Q: What does r2SCAN+rVV10 with HSE06 band edges give for P on S's site in Cs2Ni3S4 (P63/mmc) (site 4e at 0 0 0.15, in the growth that favours it most)?
A: The defect formation energy with E_F halfway between the VBM and CBM is 1.35 eV.

Q: What does r2SCAN+rVV10 with HSE06 band edges give for a Sn vacancy defect (Vac(Sn)) in AgCuZnSnTe4 (I-4, No. 82) (at the defect's most favorable μ limit)?
A: The defect formation energy with E_F halfway between the VBM and CBM is 2.32 eV.

Task: estimate the r2SCAN with HSE06 band edges result for a Cl-on-O substitution (Cl(O)) in SrCa2O3 (P-3m1, No. 164) (1b lattice site, (x, y, z) = (0, 0, 0.5), growth limit where this defect forms most easily).
Answer: defect formation energy with E_F halfway between the VBM and CBM 0.28 eV

Task: estimate the r2SCAN with HSE06 band edges result for a W-on-Ga substitution (W(Ga)) in α-GaN (at the defect's most favorable μ limit) (remark: further charges may be stable).
Answer: defect formation energy with E_F halfway between the VBM and CBM 2.07 eV

Q: What does r2SCAN with HSE06 band edges give for a Mg-on-Sn antisite defect (Mg(Sn)) in stannite Cu2MgSnS4 (at the defect's most favorable μ limit) (remark: further charges may be stable)?
A: The defect formation energy with E_F halfway between the VBM and CBM is 1.81 eV.

Task: estimate the r2SCAN+rVV10 with HSE06 band edges result for an In-on-Cd substitution (In(Cd)) in MgCdGe2As4 (I-4, No. 82) (at the defect's most favorable μ limit).
Answer: defect formation energy with E_F halfway between the VBM and CBM 0.21 eV

Task: estimate the r2SCAN with HSE06 band edges result for an Al-on-Ge substitution (Al(Ge)) in Zn2Ge2As3P (C2, No. 5) (at the defect's most favorable μ limit).
Answer: defect formation energy with E_F halfway between the VBM and CBM -0.09 eV

Q: What does r2SCAN with HSE06 band edges give for O vacancy in Sr(OH)2 (Pnma) (site 4c at 0.37 0.25 0.87, in the growth that favours it most) (remark: further charges may be stable)?
A: The defect formation energy with E_F halfway between the VBM and CBM is 1.30 eV.

Q: What does r2SCAN with HSE06 band edges give for a Zn-on-Sn antisite defect (Zn(Sn)) in ilmenite ZnSnO3 (at the defect's most favorable μ limit)?
A: The defect formation energy with E_F halfway between the VBM and CBM is 2.84 eV.

Task: estimate the r2SCAN with HSE06 band edges result for a C-on-O substitution (C(O)) in rock-salt MgO (at the defect's most favorable μ limit).
Answer: defect formation energy with E_F halfway between the VBM and CBM 4.03 eV

Q: What does r2SCAN with HSE06 band edges give for Li in an interstitial position (Li(i)) in Mg3P2 (Ia-3, No. 206) (at the defect's most favorable μ limit)?
A: The defect formation energy with E_F halfway between the VBM and CBM is -0.60 eV.

Q: What does r2SCAN with HSE06 band edges give for a F-on-O substitution (F(O)) in SrAu2O4 (I41/a, No. 88) (chemical potentials set by the host's decomposition products) (remark: further charges may be stable)?
A: The defect formation energy with E_F halfway between the VBM and CBM is 2.14 eV.